Simulation summary

crystal	symmetry	functional	remark	result
bcc V(110) grown on tetragonal Dy2O2Te(101)	-	r2SCAN+rVV10	this method failed a lab check: work of separation	work of separation per unit area 1.69 J/m²
3R-silver gallium oxide	-	r2SCAN meta-GGA	-	conduction-band effective mass 0.36 m_e
Sr4IrGe	C2/c	r2SCAN meta-GGA	-	energy above hull (E_hull) 86 meV atom⁻¹; crystal binding energy relative to isolated atoms 3.40 eV/atom; calculated density 5.07 g/cm^3; formation energy with SOC -0.355 eV/atom
Sn(NH3)2F4	P2_1/c	r2SCAN+rVV10	-	conduction-band density-of-states effective mass 0.56 m_e; effective DOS Nc (T = 300 K) 1.1e+19 cm⁻³; energy of the next conduction band above the lowest one 1.45 eV; effective hole mass 5.2 m_e; hole DOS mass mdh 8.7 m_e; valence band effective density of states Nv at room temperature 6.5e+20 cm⁻³